Computed values

With r²SCAN+U, we obtain for the sodium cobalt fluoride Na5CoF8 (#65) a magnetisation of 0.24 T.
With r2SCAN, we obtain for Cu4Mg4As3P (#107) a volume of 16 Å³/atom.